Simulation summary

Crystal	Symmetry	Method	Result
tetragonal Rb₃Cd₂Cl₂F₅	I4/mmm, No. 139	r2SCAN	average atomic basin volume of rubidium from Bader analysis 25.4 Å³; average atomic basin volume of cadmium from Bader analysis 14.2 Å³; average atomic basin volume of chlorine from Bader analysis 33.8 Å³; average atomic basin volume of fluorine from Bader analysis 15.4 Å³
trigonal Gd₂CF₂	P-3m1, No. 164	r2SCAN	average atomic basin volume of gadolinium from Bader analysis 15.7 Å³; average atomic basin volume of carbon from Bader analysis 19.8 Å³; average atomic basin volume of fluorine from Bader analysis 13.0 Å³
triclinic C₁₆H₁₇NO₃	P-1, No. 2	r²SCAN+rVV10	average atomic basin volume of carbon from Bader analysis 8.7 Å³; average atomic basin volume of hydrogen from Bader analysis 6.4 Å³; average atomic basin volume of oxygen from Bader analysis 16.5 Å³; average atomic basin volume of nitrogen from Bader analysis 14.1 Å³
cubic CoTeSe	P2₁3, No. 198	r2SCAN	average atomic basin volume of cobalt from Bader analysis 12.0 Å³; average atomic basin volume of tellurium from Bader analysis 24.2 Å³; average atomic basin volume of selenium from Bader analysis 21.7 Å³
hexagonal Mg₃NiAg₂In₃	P-62m, No. 189	r2SCAN	average atomic basin volume of magnesium from Bader analysis 6.7 Å³; average atomic basin volume of nickel from Bader analysis 17.9 Å³; average atomic basin volume of silver from Bader analysis 28.9 Å³; average atomic basin volume of indium from Bader analysis 25.2 Å³
monoclinic Ti₂Pt₃Cu₂	C2/m, No. 12	r2SCAN	average atomic basin volume of titanium from Bader analysis 9.0 Å³; average atomic basin volume of platinum from Bader analysis 19.6 Å³; average atomic basin volume of copper from Bader analysis 12.0 Å³
orthorhombic Sr₂Au₂Al	Fdd2, No. 43	r2SCAN	average atomic basin volume of strontium from Bader analysis 21.2 Å³; average atomic basin volume of gold from Bader analysis 36.5 Å³; average atomic basin volume of aluminum from Bader analysis 18.4 Å³
monoclinic Hf₄NiCuSb₂	Pm, No. 6	r2SCAN	average atomic basin volume of hafnium from Bader analysis 15.8 Å³; average atomic basin volume of nickel from Bader analysis 18.6 Å³; average atomic basin volume of copper from Bader analysis 18.7 Å³; average atomic basin volume of antimony from Bader analysis 27.3 Å³
orthorhombic Rb₂PdBr₂Cl₂	Pmm2, No. 25	r²SCAN+rVV10	average atomic basin volume of rubidium from Bader analysis 27.2 Å³; average atomic basin volume of palladium from Bader analysis 23.2 Å³; average atomic basin volume of bromine from Bader analysis 37.5 Å³; average atomic basin volume of chlorine from Bader analysis 31.8 Å³
monoclinic Ba₃PdP	P2₁/c, No. 14	r²SCAN+rVV10	average atomic basin volume of barium from Bader analysis 31.8 Å³; average atomic basin volume of palladium from Bader analysis 39.1 Å³; average atomic basin volume of phosphorus from Bader analysis 40.1 Å³
monoclinic RaPd₂S₄	P2₁/m, No. 11	r2SCAN	average atomic basin volume of radium from Bader analysis 30.3 Å³; average atomic basin volume of palladium from Bader analysis 19.6 Å³; average atomic basin volume of sulfur from Bader analysis 23.2 Å³
tetragonal SrMg₂Ge₂	I4/mmm, No. 139	r2SCAN	average atomic basin volume of strontium from Bader analysis 20.7 Å³; average atomic basin volume of magnesium from Bader analysis 7.4 Å³; average atomic basin volume of germanium from Bader analysis 40.7 Å³
cubic ScRhPtSn	F-43m, No. 216	r2SCAN	average atomic basin volume of scandium from Bader analysis 9.9 Å³; average atomic basin volume of rhodium from Bader analysis 19.3 Å³; average atomic basin volume of platinum from Bader analysis 22.1 Å³; average atomic basin volume of tin from Bader analysis 16.9 Å³
cubic Cs₂Pb₂(CO₃)₃	I2₁3, No. 199	r2SCAN	average atomic basin volume of cesium from Bader analysis 33.9 Å³; average atomic basin volume of lead from Bader analysis 21.9 Å³; average atomic basin volume of carbon from Bader analysis 3.0 Å³; average atomic basin volume of oxygen from Bader analysis 15.6 Å³
orthorhombic Na₃Sr₇Pt₂	Cmmm, No. 65	r2SCAN	average atomic basin volume of sodium from Bader analysis 23.9 Å³; average atomic basin volume of strontium from Bader analysis 43.8 Å³; average atomic basin volume of platinum from Bader analysis 77.2 Å³
monoclinic ZrVTe₄	P2/m, No. 10	r²SCAN+rVV10	average atomic basin volume of zirconium from Bader analysis 14.7 Å³; average atomic basin volume of vanadium from Bader analysis 12.0 Å³; average atomic basin volume of tellurium from Bader analysis 35.6 Å³